First-principles data

AlGeNa (P4/nmm, #129) / DFT (r2SCAN) (remark: without LO-TO splitting) / top zone-centre optical mode: 348 cm-1
Sc3Zn2Ge (P-3m1) / DFT-PBEsol (remark: without LO-TO splitting) / top zone-centre optical mode: 251 cm-1
MoPt3 (I4/mmm) / DFT (r2SCAN) (remark: without LO-TO splitting) / top zone-centre optical mode: 180 cm-1
MgLa3Y2 (P4/mmm), -1.5% uniaxial strain along [110] / DFT-PBEsol (remark: without LO-TO splitting) / top zone-centre optical mode: 198 cm-1
O6RhRuSr2 (R-3, #148) / DFT (r2SCAN) (remark: without LO-TO splitting) / top zone-centre optical mode: 704 cm-1
zircon-type neodymium chromate(V) / r2SCAN+U (remark: has imaginary modes; without LO-TO splitting) / top zone-centre optical mode: 883 cm-1
Bi2NbRh2Y (Pmn2_1, #31) / DFT (r2SCAN) (remark: without LO-TO splitting) / top zone-centre optical mode: 235 cm-1
AgBa2CCo (P4/mmm, #123), at 1.5 GPa / DFT (r2SCAN) (remark: without LO-TO splitting) / top zone-centre optical mode: 682 cm-1
Al2AuNi (P3m1, #156) / SevenNet-l3i5 (machine-learned potential) (remark: without LO-TO splitting) / top zone-centre optical mode: 377 cm-1
CoMn3 (P6_3/mmc, #194) / hybrid DFT (HSE06) (remark: doubtful: a missing or small moment may come from starting with too little spin, or none; without LO-TO splitting) / top zone-centre optical mode: 332 cm-1
BCuF5 (C2/c, #15) / r2SCAN+U+rVV10 (remark: without LO-TO splitting) / top zone-centre optical mode: 1111 cm-1
olivine-type AsLiNiO4 / r2SCAN+U (remark: without LO-TO splitting) / top zone-centre optical mode: 886 cm-1
lutetium stannate (C2/m, #12) / DFT (r2SCAN) (remark: without LO-TO splitting) / top zone-centre optical mode: 906 cm-1
O1-nickel(IV) oxide (P-3m1, #164), +4.5% shear strain between [11-20] and [0001] / HSE06+D3 (remark: without LO-TO splitting) / top zone-centre optical mode: 710 cm-1
CrO6SrTe (P-31c, #163) / DFT (r2SCAN) (remark: without LO-TO splitting) / top zone-centre optical mode: 723 cm-1